[r2SCAN+rVV10] C4H5AgN4O3 (space group P21): E_f = -0.2 eV/atom
[r2SCAN] Sc0.5Ca0.5Ge (space group Cmcm), random solid solution: enthalpy of mixing = 74.7 meV atom⁻¹, interaction parameter Ω = 0.598 eV per shared site, ρ = 4.43 g/cm³, relative volume of mixing ΔV_mix/V_Vegard = -0.7 %
[r2SCAN] t-Na3PS4, (101) surface plane, terminated by a half-occupied layer of Na, with Na beneath: surface energy σ = 0.3 J/m^2
[r2SCAN] Sc6Rh7Ga16 (space group Fm-3m): partial DOS of Sc 3d states at E_F per eV and Sc atom = 1.11, partial DOS of Rh 4d states at E_F per eV and Rh atom = 0.51, partial DOS of Ga 4s states at E_F per eV and Ga atom = 0.050, partial DOS of Ga 4p states at E_F per eV and Ga atom = 0.26
[r2SCAN with spin–orbit coupling] HgP2 (space group Pna2_1): spin splitting ΔE_VB = 0.00 meV, spin splitting of the conduction band = 0.00 meV
[r2SCAN with spin–orbit coupling] LaInSe2 (space group Amm2): spin splitting ΔE_VB = 16 meV, valence-band spin-splitting constant = 0.54 eV Å, spin splitting of the conduction band = 0.00 meV
[r2SCAN] FeNi6Sn (space group P-6m2): volume per atom = 12 A^3/atom
[r2SCAN] BaCu4Al2 (space group I4/mcm): ħω_p (intraband, unscreened) = 4.22 eV, smallest principal Drude plasma energy ħω_p = 3.90 eV, ħω of the lowest plasmon = 10.61 eV, quasi-static Q_LSPR (−ε_1/ε_2) at 633 nm = 0.33, percentage of solar radiation absorbed by an opaque slab = 37 %, luminous transmittance T_lum for a 10 nm thin film = 37 %
[r2SCAN] Zr3Ti2Al3 (space group P63/mcm): EFG tensor eigenvalue V_zz for Zr = -4.95 ×10²¹ V/m², asymmetry parameter of the electric field gradient at Zr = 0.29, absolute value of the nuclear quadrupole coupling constant of zirconium = 21.1 MHz, maximum zirconium nuclear quadrupole resonance (NQR) frequency = 6.22 MHz, EFG tensor eigenvalue V_zz for Ti = -1.47 ×10²¹ V/m², asymmetry parameter of the electric field gradient at Ti = 0.04
[r2SCAN] ordered SrGa0.5Al1.5 (space group Pmm2): volume per atom = 28 A^3/atom
[HSE06 with spin–orbit coupling] HfTi2Ni3PdAs4 (space group Pm): intrinsic conductivity per unit relaxation time (σ/τ) at T = 300 K = 18 ×10¹⁸ per Ω m s, intrinsic conductivity per unit relaxation time (σ/τ) at T = 600 K = 20 ×10¹⁸ per Ω m s, intrinsic conductivity per unit relaxation time (σ/τ) at T = 900 K = 23 ×10¹⁸ per Ω m s
[r2SCAN] BaCu4S3 (space group Pnma): EFG tensor eigenvalue V_zz for Ba = -3.16 ×10²¹ V/m², asymmetry parameter of the electric field gradient at Ba = 0.14, absolute value of the nuclear quadrupole coupling constant of barium = 18.0 MHz, maximum barium nuclear quadrupole resonance (NQR) frequency = 9.05 MHz
[r2SCAN] Lu2Si2O7 (space group C2/m), at 600 K: cubic anharmonic force as a percentage of the harmonic force at classical thermal displacements = 19, percentage contribution of four-phonon processes to the scattering of heat-carrying phonons = 18, percent of lattice heat conduction due to interband phonon tunneling = 10
[r2SCAN] Ti4P3 (space group I-43d): single-axis rms displacement u_rms (Ti, 0 K) = 0.043 Å, single-axis rms displacement u_rms (P, 0 K) = 0.045 Å
[r2SCAN] LaTiNbO6 (space group Pna2_1): calculated band gap of the nonpolar reference structure = 3.17 eV
[HSE06] ordered Hf0.25Zr0.75TaN (space group I4mm): density of states N(E) averaged over approximately E_F ± 0.4 eV = 0.333 states/eV per atom
[r2SCAN with spin–orbit coupling] Ti2VCo (space group Fm-3m): m_orb(Ti) for M ∥ a = -0.003 Bohr magnetons, m_orb(V) for M ∥ a = -0.017 Bohr magnetons, m_orb(Co) for M ∥ a = 0.028 Bohr magnetons
[r2SCAN] CaPd4Al3 (space group R-3m): ε_1 at 633 nm = -8.2, ε_2 at 633 nm = 11
[r2SCAN+rVV10 with HSE06 band edges] Fd-3m MgAl2O4(100) on Cmc21 SrBi2Ta2O9(100): valence-band offset (MgAl2O4 minus SrBi2Ta2O9) = -0.142 eV, conduction-band offset (MgAl2O4 minus SrBi2Ta2O9) = 3.39 eV
[r2SCAN] La2Ir4Ge3As (space group P-4m2): calculated E_g = 0.0 eV
[r2SCAN] TiMn2Pt8 (space group C2/m): EFG tensor eigenvalue V_zz for Ti = 1.04 ×10²¹ V/m², asymmetry parameter of the electric field gradient at Ti = 0.53, absolute value of the nuclear quadrupole coupling constant of titanium = 6.21 MHz, maximum titanium nuclear quadrupole resonance (NQR) frequency = 1.29 MHz, EFG tensor eigenvalue V_zz for Mn = -1.40 ×10²¹ V/m², asymmetry parameter of the electric field gradient at Mn = 0.77
[r2SCAN] K3Na2InO4 (space group P21/c): hull distance = 0.0 meV atom⁻¹, cohesive energy = 3.38 eV/atom, ρ = 3.22 g/cm³
[r2SCAN] V5Ge3 (space group P6_3/mcm), (0001) surface plane, terminated by a half-occupied layer of V, with V3Ge3 beneath: site-projected magnetic moment of the outermost V atoms = 1.86 Bohr magnetons
[r2SCAN+rVV10 with HSE06 band edges] P21/m Zn3Mo2O9(001) on I41/a CaMoO4(001): valence-band offset (Zn3Mo2O9 minus CaMoO4) = 1.11 eV, conduction-band offset (Zn3Mo2O9 minus CaMoO4) = 0.695 eV